r²SCAN+rVV10 predicts that tin-119 Mössbauer spectra of Sn₆TeSe₃S₂ in C2/m has a mean isomer shift against CaSnO3 or SnO2 of 3.48 mm/s. r²SCAN+rVV10 gives tin-119 Mössbauer spectra of Sn₃O₂F₂ in Pnma a mean isomer shift against CaSnO3 or SnO2 of 3.11 mm/s.